Simulation summary

compound & symmetry & functional & result \\
\hline
ZrNiCuGa intermetallic & F-43m, #216 & r2SCAN & imaginary dielectric function ε_2 (interband only) at 0.5 eV 2.1; imaginary dielectric function ε_2 (interband only) at 0.75 eV 43; imaginary dielectric function ε_2 (interband only) at 1 eV 40; imaginary dielectric function ε_2 (interband only) at 1.25 eV 28; imaginary dielectric function ε_2 (interband only) at 1.5 eV 22; imaginary dielectric function ε_2 (interband only) at 2 eV 15 \\
strontium lanthanum yttrium telluride (Sr3La3YTe8) & R-3m, #166 & r2SCAN+rVV10 & imaginary dielectric function ε_2 (interband only) at 0.5 eV 5.1; imaginary dielectric function ε_2 (interband only) at 0.75 eV 1.3; imaginary dielectric function ε_2 (interband only) at 1 eV 0.70; imaginary dielectric function ε_2 (interband only) at 1.25 eV 0.74; imaginary dielectric function ε_2 (interband only) at 1.5 eV 1.6; imaginary dielectric function ε_2 (interband only) at 2 eV 0.33 \\
Cu3Ag2Au3 & Immm & r2SCAN & imaginary dielectric function ε_2 (interband only) at 0.5 eV 55; imaginary dielectric function ε_2 (interband only) at 0.75 eV 42; imaginary dielectric function ε_2 (interband only) at 1 eV 14; imaginary dielectric function ε_2 (interband only) at 1.25 eV 6.2; imaginary dielectric function ε_2 (interband only) at 1.5 eV 3.4; imaginary dielectric function ε_2 (interband only) at 2 eV 5.7 \\
YScIr & C2/m & r2SCAN & imaginary dielectric function ε_2 (interband only) at 0.5 eV 64; imaginary dielectric function ε_2 (interband only) at 0.75 eV 31; imaginary dielectric function ε_2 (interband only) at 1 eV 19; imaginary dielectric function ε_2 (interband only) at 1.25 eV 20; imaginary dielectric function ε_2 (interband only) at 1.5 eV 26; imaginary dielectric function ε_2 (interband only) at 2 eV 15 \\
calcium yttrium antimonide (CaYSb) & I4/mmm, #139 & r2SCAN+rVV10 & imaginary dielectric function ε_2 (interband only) at 3 eV 13; imaginary dielectric function ε_2 (interband only) at 5 eV 9.1 \\
platinum bismuth sulfide (Pt3Bi2S2) & I213, #199 & r2SCAN & imaginary dielectric function ε_2 (interband only) at 0.5 eV 64; imaginary dielectric function ε_2 (interband only) at 0.75 eV 40; imaginary dielectric function ε_2 (interband only) at 1 eV 31; imaginary dielectric function ε_2 (interband only) at 1.25 eV 23; imaginary dielectric function ε_2 (interband only) at 1.5 eV 21; imaginary dielectric function ε_2 (interband only) at 2 eV 18 \\
Pd3AgAu4 intermetallic & I4/mmm, #139 & r2SCAN & imaginary dielectric function ε_2 (interband only) at 3 eV 11; imaginary dielectric function ε_2 (interband only) at 5 eV 4.8 \\
LaNi4Sn & Cmmm & r2SCAN & imaginary dielectric function ε_2 (interband only) at 3 eV 9.2; imaginary dielectric function ε_2 (interband only) at 5 eV 6.5 \\
Ag2InAl2 intermetallic & P4/mbm, #127 & r2SCAN & imaginary dielectric function ε_2 (interband only) at 3 eV 8.4; imaginary dielectric function ε_2 (interband only) at 5 eV 2.2 \\
calcium nickel rhodium antimonide (Ca2NiRh3Sb4) & P-4m2, #115 & r2SCAN & imaginary dielectric function ε_2 (interband only) at 3 eV 6.5; imaginary dielectric function ε_2 (interband only) at 5 eV 8.2 \\
Fe5Ni3 intermetallic & Fmmm, #69 & r2SCAN & imaginary dielectric function ε_2 (interband only) at 0.5 eV 50; imaginary dielectric function ε_2 (interband only) at 0.75 eV 28; imaginary dielectric function ε_2 (interband only) at 1 eV 24; imaginary dielectric function ε_2 (interband only) at 1.25 eV 24; imaginary dielectric function ε_2 (interband only) at 1.5 eV 24; imaginary dielectric function ε_2 (interband only) at 2 eV 22 \\
La2Rh2Au3 intermetallic & C2/m, #12 & r2SCAN & imaginary dielectric function ε_2 (interband only) at 0.5 eV 40; imaginary dielectric function ε_2 (interband only) at 0.75 eV 30; imaginary dielectric function ε_2 (interband only) at 1 eV 26; imaginary dielectric function ε_2 (interband only) at 1.25 eV 25; imaginary dielectric function ε_2 (interband only) at 1.5 eV 24; imaginary dielectric function ε_2 (interband only) at 2 eV 19 \\
Y3Mg3Pt2Ag intermetallic & P-62m, #189 & r2SCAN & imaginary dielectric function ε_2 (interband only) at 0.5 eV 83; imaginary dielectric function ε_2 (interband only) at 0.75 eV 65; imaginary dielectric function ε_2 (interband only) at 1 eV 36; imaginary dielectric function ε_2 (interband only) at 1.25 eV 23; imaginary dielectric function ε_2 (interband only) at 1.5 eV 12; imaginary dielectric function ε_2 (interband only) at 2 eV 20 \\
scandium tin selenide (ScSnSe3) & Cmc21, #36 & r2SCAN+rVV10 & imaginary dielectric function ε_2 (interband only) at 0.5 eV 1.6; imaginary dielectric function ε_2 (interband only) at 0.75 eV 4.2; imaginary dielectric function ε_2 (interband only) at 1 eV 2.5; imaginary dielectric function ε_2 (interband only) at 1.25 eV 1.4; imaginary dielectric function ε_2 (interband only) at 1.5 eV 1.1; imaginary dielectric function ε_2 (interband only) at 2 eV 6.8 \\
calcium nickel germanide (Ca3Ni4Ge4) & Immm, #71 & r2SCAN & imaginary dielectric function ε_2 (interband only) at 3 eV 6.7; imaginary dielectric function ε_2 (interband only) at 5 eV 6.3 \\
Ta2PtAl3 & R-3m & r2SCAN & imaginary dielectric function ε_2 (interband only) at 3 eV 15; imaginary dielectric function ε_2 (interband only) at 5 eV 10 \\
Zr4PSe5 & C2/m & r2SCAN & imaginary dielectric function ε_2 (interband only) at 0.5 eV 5.8; imaginary dielectric function ε_2 (interband only) at 0.75 eV 0.81; imaginary dielectric function ε_2 (interband only) at 1 eV 3.7; imaginary dielectric function ε_2 (interband only) at 1.25 eV 13; imaginary dielectric function ε_2 (interband only) at 1.5 eV 14; imaginary dielectric function ε_2 (interband only) at 2 eV 14 \\
zirconium palladium antimonide (ZrPd7Sb2) & I4/mmm, #139 & r2SCAN & imaginary dielectric function ε_2 (interband only) at 0.5 eV 43; imaginary dielectric function ε_2 (interband only) at 0.75 eV 41; imaginary dielectric function ε_2 (interband only) at 1 eV 50; imaginary dielectric function ε_2 (interband only) at 1.25 eV 26; imaginary dielectric function ε_2 (interband only) at 1.5 eV 24; imaginary dielectric function ε_2 (interband only) at 2 eV 31 \\
Ba3Cu3Si2 & R-3m & r2SCAN & imaginary dielectric function ε_2 (interband only) at 3 eV 8.4; imaginary dielectric function ε_2 (interband only) at 5 eV 6.4 \\
Sr2Ga7Sn intermetallic & P-4m2, #115 & r2SCAN & imaginary dielectric function ε_2 (interband only) at 0.5 eV 34; imaginary dielectric function ε_2 (interband only) at 0.75 eV 26; imaginary dielectric function ε_2 (interband only) at 1 eV 21; imaginary dielectric function ε_2 (interband only) at 1.25 eV 21; imaginary dielectric function ε_2 (interband only) at 1.5 eV 24; imaginary dielectric function ε_2 (interband only) at 2 eV 27 \\
ordered Hf0.2Zr0.8 & Imma, #74 & r2SCAN & imaginary dielectric function ε_2 (interband only) at 3 eV 17; imaginary dielectric function ε_2 (interband only) at 5 eV 7.4 \\
ScCo4Cu & F-43m & r2SCAN & imaginary dielectric function ε_2 (interband only) at 0.5 eV 61; imaginary dielectric function ε_2 (interband only) at 0.75 eV 57; imaginary dielectric function ε_2 (interband only) at 1 eV 58; imaginary dielectric function ε_2 (interband only) at 1.25 eV 44; imaginary dielectric function ε_2 (interband only) at 1.5 eV 41; imaginary dielectric function ε_2 (interband only) at 2 eV 19 \\
MgIrSn3 intermetallic & C2/m, #12 & r2SCAN & imaginary dielectric function ε_2 (interband only) at 0.5 eV 56; imaginary dielectric function ε_2 (interband only) at 0.75 eV 44; imaginary dielectric function ε_2 (interband only) at 1 eV 44; imaginary dielectric function ε_2 (interband only) at 1.25 eV 34; imaginary dielectric function ε_2 (interband only) at 1.5 eV 25; imaginary dielectric function ε_2 (interband only) at 2 eV 21 \\
ScPd3Au3 intermetallic & R-3, #148 & r2SCAN & imaginary dielectric function ε_2 (interband only) at 3 eV 15; imaginary dielectric function ε_2 (interband only) at 5 eV 6.5 \\